Simulation summary

We ran LDA on AuAgCl6 (P312) and found that its volume of the conventional unit cell is 171.8 Å³, its number of formula units Z is 1 and its volume per atom is 21.47 Å³. When MgSn (R-3m) is calculated with PET-OMat-S (machine-learned potential) (remark: doubtful: it relaxed to a cell whose proportions differ from the given one's by over 8%), the volume of the conventional unit cell (hexagonal axes, Z = 3) is 147.5 Å³. We ran PBEsol on TiTaNbC3 (P3m1) and found that its volume of the conventional unit cell (Z = 1) is 63.79 Å³. When Ti4Ga2C3 (P-3m1) is calculated with r²SCAN, the volume of the conventional unit cell is 113.5 Å³ and the number of atoms in the cell is 9. We ran SevenNet-l3i5 (machine-learned potential) on Tl3TeBr (C2/m) and found that its volume of the conventional unit cell (20 atoms) is 775.0 Å³. When PdSnS4 (C2/m) is calculated with rVV10, the volume of the conventional unit cell (12 atoms) is 255.4 Å³ and the volume per atom is 21.28 Å³. We ran PBEsol on InSb (Immm) and found that its volume of the conventional unit cell is 106.6 Å³, its number of formula units Z is 2 and its volume per atom is 26.64 Å³. We ran rigid-ion Morse (force field) on TiSnO4 (I-4m2) and found that its volume of the conventional unit cell is 147.8 Å³ and its number of formula units Z is 2. When Cs2KAc3Te6 (C2/m) is calculated with r²SCAN, the volume of the conventional unit cell (24 atoms) is 1089 Å³. We ran PBEsol on Li2TlP (Fm-3m) and found that its volume of the conventional unit cell is 275.2 Å³ and its number of atoms in the cell is 16. When CsHgInSe3 (C2/c) is calculated with r2SCAN+rVV10, the volume of the conventional unit cell (96 atoms) is 3180 Å³. When antiperovskite Ba3SnO (Pm-3m) is calculated with PBEsol+D3, the volume of the conventional unit cell (5 atoms) is 155.9 Å³. When Al5Ag (Pmma) is calculated with r²SCAN, the volume of the conventional unit cell is 196.8 Å³, the number of atoms in the cell is 12 and the volume per atom is 16.40 Å³. When FePtNi (I4mm) is calculated with PET-OMat-S (machine-learned potential), the volume of the conventional unit cell (6 atoms) is 77.78 Å³. When RuMoS4Cl (P4/nmm) is calculated with r2SCAN+rVV10, the volume of the conventional unit cell (Z = 2) is 321.4 Å³. When Ga3AlO6 (Cm) is calculated with CHGNet 0.3.0 (machine-learned potential), the volume of the conventional unit cell is 213.8 Å³, the number of atoms in the cell is 20 and the volume per atom is 10.69 Å³.